DFT results

Q: What does r2SCAN give for SrZr2F11 in Ibam, No. 72 (remark: has imaginary modes)?
A: The most imaginary phonon frequency is -67 cm-1.

Q: What does r2SCAN give for Pb7Br2F12 in P-6, No. 174 (remark: has imaginary modes)?
A: The most imaginary phonon frequency is -48 cm-1 and the highest phonon frequency is 356 cm-1.

Q: What does r2SCAN+rVV10 give for Tl4SnTe3 in I4/mcm, No. 140 (remark: has imaginary modes)?
A: The most imaginary phonon frequency is -77 cm-1.

Task: estimate the r2SCAN result for BiNbO4 in I4_1/a, No. 88 (remark: has imaginary modes).
Answer: most imaginary phonon frequency -25 cm-1, highest phonon frequency 803 cm-1 and highest longitudinal phonon frequency at gamma 801 cm-1